Compound	Space group	System	Method	Remark	Result
LaIrAl4	Pmma	-	r²SCAN	-	single-crystal elastic constant C11 161 GPa; single-crystal elastic constant C12 68.9 GPa; single-crystal elastic constant C13 55.3 GPa; single-crystal elastic constant C22 210 GPa; single-crystal elastic constant C23 54.8 GPa; single-crystal elastic constant C33 172 GPa
4H-silicon carbide	P6_3mc	carbon-on-silicon antisite defect neighboring a nitrogen interstitial	r²SCAN	C_Si–N_i(+1) can rearrange into a lower defect; the host may rearrange around C_Si–N_i(+1); C_Si–N_i can rearrange into a lower defect; N_i can rearrange into a lower defect	binding energy (positive if bound) for (C(Si)–N(i))[+1] formed from C(Si)[0] + N(i)[+1] 2.42 eV
AgCu2TaS4	P-42m	(100) surface, ending in half a plane of Cu over 2 S, from the bulk band edges	r²SCAN	-	surface electron affinity 2.8 eV
hexagonal SrInAsO	P6_3mc	-	r²SCAN	-	magnitude of e²qQ/h at the In site 49.1 MHz; position of the highest-frequency peak in the indium NQR spectrum 8.18 MHz; V_zz at the As nucleus -6.68 ×10²¹ V/m²; As-site field-gradient asymmetry parameter 0.00; magnitude of e²qQ/h at the As site 50.2 MHz; position of the highest-frequency peak in the arsenic NQR spectrum 25.1 MHz
hexagonal KNaS	P6_3/mmc	-	MACE-MPA-0 (machine-learned potential)	-	cell volume per atom 26 Å^3/atom
Ca3Zn3Te2O12	Ia-3d	Ca vacancy, in the growth that favours it most	r2SCAN with HSE06 band edges	-	ΔH_f (E_F = E_VBM + E_g/2) 2.87 eV
tetragonal PaPd6In	P4/mmm	-	r²SCAN	-	DOS at the Fermi level 0.14 per eV per atom
orthorhombic InBr(010) with a half-Heusler HoNiSb(100) overlayer	-	-	r2SCAN+rVV10	-	ideal work of separation 1.10 J/m²; d_min (film–substrate) 2.56 Å; interfacial dipole energy -0.41 eV
tetragonal Ca4SbAsO	I4mm	-	r²SCAN	-	vibrational frequency with the highest IR intensity 378 cm-1; integrated IR intensity (strongest peak) 1413 km/mol; total infrared absorption intensity 3930 km/mol; frequency of the highest polar LO mode 422 cm-1
trigonal InSiO3	P-31m	sulfur atom occupying an oxygen lattice site, in the growth that favours it most	r2SCAN with HSE06 band edges	further charges may be stable	ΔH_f (E_F = E_VBM + E_g/2) 2.24 eV
orthorhombic LiMnHfSe4	Imma	-	r²SCAN	-	phonon mean free path at 50% cumulative lattice thermal conductivity at 300 K (BTE, r2SCAN) 26.9 nm; proportion of heat-carrying phonon scattering due to four-phonon interactions in an r2SCAN BTE calculation at 300 K 15.7 %
monoclinic AgPt2SeS2	C2/m	-	r2SCAN+rVV10	-	net magnetization 0.0 μB/atom